{"formula": "Zn3Cu2Zr", "sg": "P6/mmm, hexagonal", "xc": "r2SCAN", "distance to the convex hull [meV atom⁻¹]": 2, "atomisation energy per atom [eV per atom]": 3.22, "N(E_F) [per eV per atom]": 0.31, "bare linear specific-heat coefficient γ_b [mJ/(mol K²)]": 4.32, "crystallographic density D_x [g/cm3]": 7.91}